First-principles data

Crystal, Symmetry, Functional, ε1 at 633 nm, Im(ε) at 633 nm
KSrFeCmO6, F-43m, r²SCAN+U, -1.4, 7.3